First-principles data

According to PET-MAD-S 1.6 (machine-learned potential), Zr₂NbB₄ (Immm) has a wavenumber of the lowest-lying optical phonon at the Brillouin zone centre (negative if imaginary) of 177.0 1/cm.